Computed values

Calculations on ordered AgI$_{0.5}$Br$_{0.5}$ (I$\bar{4}$2d, #122) with r²SCAN+rVV10 yield a number of electrons in occupied 4d states per Ag atom of 9.9, a centre of gravity of the occupied Ag 4d states with respect to the top of the valence band of -2.79 eV, a number of electrons in occupied 5p states per I atom of 5.5, a centre of gravity of the occupied I 5p states with respect to the top of the valence band of -2.55 eV, a number of electrons in occupied 4p states per Br atom of 5.6 and a centre of gravity of the occupied Br 4p states with respect to the top of the valence band of -3.13 eV.
Calculations on HfMnRh$_4$Zn$_2$ (P4/mmm, #123) with r²SCAN yield a number of electrons in occupied 5d states per Hf atom of 3.0, a Hf 5d-band center vs. E$_F$ (occupied states) of -3.09 eV, a number of electrons in occupied 3d states per Mn atom of 5.5, a Mn 3d-band center vs. E$_F$ (occupied states) of -2.78 eV, a number of electrons in occupied 4d states per Rh atom of 8.5 and a Rh 4d-band center vs. E$_F$ (occupied states) of -2.48 eV.
With r²SCAN, we obtain for Na$_{10}$SrSn$_{12}$ (I$\bar{4}$3m, #217) a number of electrons in occupied 5s states per Sn atom of 1.6, a centre of gravity of the occupied Sn 5s states with respect to the top of the valence band of -6.43 eV, a number of electrons in occupied 5p states per Sn atom of 3.0 and a centre of gravity of the occupied Sn 5p states with respect to the top of the valence band of -1.48 eV.
With r²SCAN, we obtain for Pd3AuB (C2/m) a number of electrons in occupied 4d states per Pd atom of 9.2, a Pd 4d-band center vs. E$_F$ (occupied states) of -3.21 eV, a number of electrons in occupied 5d states per Au atom of 9.7, an Au 5d-band center vs. E$_F$ (occupied states) of -3.88 eV, a number of electrons in occupied 2p states per B atom of 2.2 and a B 2p-band center vs. E$_F$ (occupied states) of -4.80 eV.
Calculations on Nb$_6$Mo$_5$Pd (Immm, #71) with r²SCAN yield a number of electrons in occupied 4d states per Nb atom of 4.1, a Nb 4d-band center vs. E$_F$ (occupied states) of -2.33 eV, a number of electrons in occupied 4d states per Mo atom of 5.3, a Mo 4d-band center vs. E$_F$ (occupied states) of -2.15 eV, a number of electrons in occupied 4d states per Pd atom of 9.1 and a Pd 4d-band center vs. E$_F$ (occupied states) of -4.13 eV.
With r²SCAN+rVV10, we obtain for C14H16N14Zn (C2/m) a number of electrons in occupied 1s states per H atom of 0.7 and a centre of gravity of the occupied H 1s states with respect to the top of the valence band of -6.96 eV.
With r²SCAN, we obtain for Ni14GeAs (P4/mmm) a number of electrons in occupied 3d states per Ni atom of 8.8, a Ni 3d-band center vs. E$_F$ (occupied states) of -2.26 eV, a number of electrons in occupied 4s states per Ge atom of 1.5, a Ge 4s-band center vs. E$_F$ (occupied states) of -10.08 eV, a number of electrons in occupied 4p states per Ge atom of 3.2 and a Ge 4p-band center vs. E$_F$ (occupied states) of -5.01 eV.
Calculations on Y$_6$Rh$_2$Sn (Immm, #71) with r²SCAN yield a number of electrons in occupied 4d states per Y atom of 2.0, an Y 4d-band center vs. E$_F$ (occupied states) of -1.76 eV, a number of electrons in occupied 4d states per Rh atom of 8.4, a Rh 4d-band center vs. E$_F$ (occupied states) of -2.73 eV, a number of electrons in occupied 5s states per Sn atom of 1.4 and a Sn 5s-band center vs. E$_F$ (occupied states) of -7.77 eV.
Calculations on NbPdAu$_2$ (P4/mmm, #123) with r²SCAN yield a number of electrons in occupied 4d states per Nb atom of 4.3, a Nb 4d-band center vs. E$_F$ (occupied states) of -2.48 eV, a number of electrons in occupied 4d states per Pd atom of 9.4, a Pd 4d-band center vs. E$_F$ (occupied states) of -2.35 eV, a number of electrons in occupied 5d states per Au atom of 9.6 and an Au 5d-band center vs. E$_F$ (occupied states) of -4.98 eV.
With r²SCAN, we obtain for La$_2$NiPdP$_2$ (P$\bar{6}$m2, #187) a number of electrons in occupied 4d states per Pd atom of 9.2, a Pd 4d-band center vs. E$_F$ (occupied states) of -3.85 eV, a number of electrons in occupied 3p states per P atom of 3.8 and a P 3p-band center vs. E$_F$ (occupied states) of -3.46 eV.
Calculations on MgCoRhAl (F$\bar{4}$3m, #216) with r²SCAN yield a number of electrons in occupied 3d states per Co atom of 8.0, a Co 3d-band center vs. E$_F$ (occupied states) of -1.71 eV, a number of electrons in occupied 4d states per Rh atom of 8.7, a Rh 4d-band center vs. E$_F$ (occupied states) of -2.65 eV, a number of electrons in occupied 3p states per Al atom of 2.6 and an Al 3p-band center vs. E$_F$ (occupied states) of -3.35 eV.
With r²SCAN, we obtain for Ag$_3$Ga$_2$Al$_6$ (R$\bar{3}$m, #166) a number of electrons in occupied 4d states per Ag atom of 9.8, an Ag 4d-band center vs. E$_F$ (occupied states) of -5.79 eV, a number of electrons in occupied 4s states per Ga atom of 1.1, a Ga 4s-band center vs. E$_F$ (occupied states) of -5.65 eV, a number of electrons in occupied 4p states per Ga atom of 2.0 and a Ga 4p-band center vs. E$_F$ (occupied states) of -4.54 eV.